Computed values

1. Rb2PbTeS in P21/m: r2SCAN+rVV10 shifted to the HSE06 gap calculated absorption onset energy minus bandgap 0.28 eV, optical absorption edge at 10 μm⁻¹ (direct transitions only) 2.39 eV, α_dir(589 nm) 3.2 per μm, η_max of an ideal 0.5 μm thick solar cell (direct transitions only) 19.2 %
2. CaAgAs in Pnma: r2SCAN shifted to the HSE06 gap calculated absorption onset energy minus bandgap 0.07 eV, optical absorption edge at 10 μm⁻¹ (direct transitions only) 1.87 eV, α_dir(589 nm) 17 per μm, η_max of an ideal 0.5 μm thick solar cell (direct transitions only) 9.4 %
3. Hg2GeSe4 in I-4: r2SCAN+rVV10 shifted to the HSE06 gap calculated absorption onset energy minus bandgap 0.05 eV, optical absorption edge at 10 μm⁻¹ (direct transitions only) 2.42 eV, α_dir(589 nm) 6.2 per μm, η_max of an ideal 0.5 μm thick solar cell (direct transitions only) 31.1 %
4. RbK3Cd2Pb2 in Pm: r2SCAN shifted to the HSE06 gap with spin–orbit coupling calculated absorption onset energy minus bandgap 0.26 eV, optical absorption edge at 10 μm⁻¹ (direct transitions only) 1.23 eV, α_dir(589 nm) 69 per μm, η_max of an ideal 0.5 μm thick solar cell (direct transitions only) 6.4 %
5. double perovskite LiLa2RuO6: r2SCAN shifted to the HSE06 gap calculated absorption onset energy minus bandgap 0.27 eV, optical absorption edge at 10 μm⁻¹ (direct transitions only) 2.96 eV, α_dir(589 nm) 0.00 per μm, η_max of an ideal 0.5 μm thick solar cell (direct transitions only) 6.8 %
6. K3Ag3As2 in R-3m: r2SCAN+rVV10 shifted to the HSE06 gap calculated absorption onset energy minus bandgap 0.01 eV, optical absorption edge at 10 μm⁻¹ (direct transitions only) 2.26 eV, α_dir(589 nm) 8.3 per μm, η_max of an ideal 0.5 μm thick solar cell (direct transitions only) 29.3 %
7. trigonal Mg3Bi2: r2SCAN+rVV10 shifted to the HSE06 gap calculated absorption onset energy minus bandgap 0.54 eV, optical absorption edge at 10 μm⁻¹ (direct transitions only) 1.51 eV, α_dir(589 nm) 24 per μm, η_max of an ideal 0.5 μm thick solar cell (direct transitions only) 2.1 %
8. Bi3ScS6 in R-3: r2SCAN+rVV10 shifted to the HSE06 gap calculated absorption onset energy minus bandgap 0.22 eV, optical absorption edge at 10 μm⁻¹ (direct transitions only) 2.78 eV, α_dir(589 nm) 0.00 per μm, η_max of an ideal 0.5 μm thick solar cell (direct transitions only) 10.9 %